Simulation summary

Compound & Space group & Case & Method & Eu IS vs. EuF$_3$ [mm/s] & Eu Mössbauer quadrupole coupling constant e²qQ [mm/s] & Principal component of the electric field gradient at the europium site [×10²¹ V/m²] & Eu-site field-gradient asymmetry parameter \\
\hline
EuSiSr & Pnma, No. 62 & Eu-151 Mossbauer data & DFT (r2SCAN) & -7.3 & 6.78 & 5.39 & 0.27 \\
EuMgPd & Pnma, No. 62 & Eu-151 Mossbauer data & DFT (r2SCAN) & -5.7 & 8.52 & 6.78 & 0.22 \\